Computed values

We ran rev-vdW-DF2 on cubic Laves phase GdPt2 (remark: in its own antiferromagnetic order) and found that its net magnetic moment is 0.00 μB/formula unit.